DFT results

When Ag7Mg (Fmmm) is calculated with PET-OMAD-S (machine-learned potential), the cell volume (32 atoms) is 536.6 Å³.
We ran r2SCAN on TlKHgTe (F-43m, no. 216) and found that its cell volume (Z = 4) is 543.3 Å³ and its volume per atom is 33.96 Å³.
We ran SevenNet-l3i5 (machine-learned potential) on RbHg2BO3F2 (R32, no. 155) and found that its cell volume (hexagonal axes) is 577.6 Å³, its number of formula units Z is 3 and its volume per atom is 21.39 Å³.
When Y4N3 (R-3m, no. 166) is calculated with r2SCAN, the cell volume (hexagonal axes) is 364.4 Å³ and the number of formula units Z is 3.
When V2W (C2/m, no. 12) is calculated with MACE-MPA-0 (machine-learned potential), the cell volume (6 atoms) is 87.52 Å³.
We ran optB88-vdW on Au2GeO3 (Cc) and found that its cell volume (24 atoms) is 376.3 Å³.
We ran r2SCAN+D3(BJ) on MoSeTe (P1, no. 1) and found that its cell volume is 283.1 Å³, its number of formula units Z is 4 and its volume per atom is 23.60 Å³.
We ran r2SCAN+U on CoTeO4 (P2_1/c, no. 14) and found that its cell volume (12 atoms) is 134.5 Å³.
We ran PBEsol on Ge2Bi2Te5 (Cm, no. 8) and found that its cell volume (Z = 2) is 563.7 Å³.
When Rb2PdIBr3 (Amm2, no. 38) is calculated with r2SCAN+rVV10, the cell volume (Z = 2) is 526.0 Å³ and the volume per atom is 37.57 Å³.
We ran BLYP on CsCl-type YCu and found that its cell volume (Z = 1) is 42.58 Å³.
We ran r2SCAN on W3Ni4Pt2 (P2_1/m, no. 11) and found that its cell volume (Z = 2) is 238.7 Å³.
We ran r2SCAN+rVV10 on AlB3N4 (Cm, no. 8) and found that its cell volume is 135.2 Å³ and its number of formula units Z is 2.
We ran PBEsol on CsPbBr2Cl (Pnma, no. 62) and found that its cell volume (Z = 4) is 746.6 Å³ and its volume per atom is 37.33 Å³.
We ran r2SCAN on Ni (Fm-3m, no. 225) and found that its cell volume is 42.07 Å³ and its number of atoms in the cell is 4.
When BaLaZr2O6 (P4/mmm, no. 123) is calculated with HSE06, the cell volume (10 atoms) is 144.2 Å³.
We ran r2SCAN on RbGa3S5 (P2_1, no. 4) and found that its cell volume is 435.2 Å³, its number of atoms in the cell is 18 and its volume per atom is 24.18 Å³.
We ran PBEsol on CsPbI2Br (P4/mmm, no. 123) and found that its cell volume (Z = 1) is 229.9 Å³.
We ran PET-OMat-S (machine-learned potential) on BaZrAl6 (P4/mmm, no. 123) and found that its cell volume is 167.0 Å³ and its number of atoms in the cell is 8.
We ran r2SCAN on CsCaCO3F (P-6m2, no. 187) and found that its cell volume is 113.5 Å³ and its number of formula units Z is 1.
We ran PET-OMat-S (machine-learned potential) on Tl2ZrBr6 (C2/m, no. 12) and found that its cell volume (Z = 2) is 660.2 Å³.
When Sc3C2 (R-3m, no. 166) is calculated with r2SCAN+rVV10, the cell volume (hexagonal axes, 15 atoms) is 250.1 Å³.
When Y3AgN (Pm-3m) is calculated with r2SCAN, the cell volume is 109.8 Å³, the number of formula units Z is 1 and the volume per atom is 21.97 Å³.
When La4Sc2O (I4/mmm, no. 139) is calculated with LDA, the cell volume (Z = 2) is 402.5 Å³ and the volume per atom is 28.75 Å³.
When Li15CuAl16O32 (P2, no. 3) is calculated with HSE06, the cell volume (Z = 1) is 671.4 Å³ and the volume per atom is 10.49 Å³.
We ran revPBE on Au (I4/mmm, no. 139) (remark: doubtful: it relaxed to a cell whose proportions differ from the given one's by over 8%) and found that its cell volume (2 atoms) is 37.16 Å³.
We ran PBEsol on LiMgGe (F-43m, no. 216) and found that its cell volume is 244.9 Å³ and its number of atoms in the cell is 12.
We ran PBEsol on TaNiSi2 (I4/mmm, no. 139) and found that its cell volume is 106.1 Å³, its number of formula units Z is 2 and its volume per atom is 13.27 Å³.
We ran r2SCAN on Hf6Co5Pt (Cmmm, no. 65) and found that its cell volume (Z = 2) is 393.1 Å³ and its volume per atom is 16.38 Å³.
When FeNbGe2 (P4/nmm, no. 129) is calculated with PET-OMat-S (machine-learned potential), the cell volume (8 atoms) is 124.2 Å³.
We ran r2SCAN on trippkeite CuAs2O4 and found that its cell volume (Z = 4) is 418.0 Å³.
When MgCdTe2 (Pmn2_1, no. 31) is calculated with PBEsol, the cell volume is 270.5 Å³ and the number of formula units Z is 2.